Simulation summary

monoclinic AgInSn<sub>2</sub>S<sub>6</sub> (space group C2/m) | DFT (PBEsol) | unit cell volume (20 atoms): 450.4 Å³ | volume per atom: 22.52 Å³
orthorhombic HfMoGe (space group Pnma) | HISS | unit cell volume (Z = 4): 202.1 Å³
monoclinic Na<sub>2</sub>Cd<sub>2</sub>PBi (space group Cm) | DFT (PBEsol) | unit cell volume (Z = 2): 302.2 Å³
orthorhombic DyTiFe<sub>11</sub> (space group Imm2) | DFT (PBE) | unit cell volume: 337.2 Å³ | number of atoms in the cell: 26
rhombohedral CaMgP<sub>2</sub>Se<sub>6</sub> (space group R3) | MACE-MPA-0+D3(BJ) (machine-learned potential) | unit cell volume (hexagonal axes): 738.9 Å³ | number of formula units Z: 3 | volume per atom: 24.63 Å³
trigonal Ga<sub>4</sub>Al<sub>4</sub>TeSe<sub>7</sub> (space group P3m1) | optPBE-vdW | unit cell volume: 429.6 Å³ | number of atoms in the cell: 16
MoTi2S4Se2 (space group P-3m1) | rev-vdW-DF2 | unit cell volume: 172.2 Å³ | number of formula units Z: 1
GeSiN2O (space group Cc) | PET-OMAD-S (machine-learned potential) | unit cell volume (20 atoms): 257.6 Å³
TaTi2PdSi4 (space group Pmmm) | DFT (PBE) | unit cell volume (8 atoms): 120.1 Å³
tetragonal Pb<sub>19</sub>SnO<sub>20</sub> (space group P4) | r2SCAN meta-GGA | unit cell volume (40 atoms): 846.8 Å³ | volume per atom: 21.17 Å³
monoclinic nickel metavanadate (space group P2<sub>1</sub>/c) | DFT (PBEsol) | unit cell volume (Z = 2): 172.3 Å³ | volume per atom: 9.570 Å³
rhombohedral RbAlC<sub>2</sub>O<sub>6</sub> (space group R-3) | HSE06 hybrid DFT | unit cell volume (hexagonal axes, Z = 3): 369.0 Å³